Simulation summary

Within r2SCAN+rVV10, Bi1 In2 Ir1 La1 [P4/mmm] is found to have a reflectance (450 nm) of 53 %, a reflectance (550 nm) of 54 %, a reflectance (633 nm) of 51 % and a reflectance (650 nm) of 50 %. ordered Cd0.75Hg0.25Se [Pmm2] was studied in evGW0@r2SCAN, where its calculated smallest direct gap equals 0.803 eV. Within r2SCAN+rVV10 with HSE06 band edges, the trigonal Ho2O2Se(0001)/cubic CaF2(111) heterointerface (remark: 4f levels left out) is found to have a valence offset (film less substrate) of 4.98 eV and a conduction offset (film less substrate) of -1.55 eV. Within r²SCAN, Cr2 Fe1 Mn1 [Pmmm] is found to have a volume of 12.4 Å³ per atom. Within r2SCAN+rVV10, HfMo2O8 (hafnium molybdate) [P-3m1] is found to have an exfoliation energy of 30.0 meV/Å², an exfoliation energy of 82 meV/atom and a layer ionisation energy of 9.18 eV. Au1 Cl4 K5 [C2/m] was studied in HSE06, where its calculated smallest direct gap equals 3.948 eV. Within r²SCAN, Ga1 Ni2 Zn1 [P4/mmm] is found to have an electrons per atom (filled shells, Ni 3d) of 9.0, a band centre from the Fermi level (filled shells, Ni 3d) of -2.03 eV, an electrons per atom (filled shells, Zn 3d) of 10, a band centre from the Fermi level (filled shells, Zn 3d) of -7.53 eV, an electrons per atom (filled shells, Ga 4s) of 1.2 and a band centre from the Fermi level (filled shells, Ga 4s) of -7.82 eV. Within r2SCAN+U, Ni3 O14 Y4 Zr1 [Pmna] is found to have a volume of 11.3 Å³ per atom.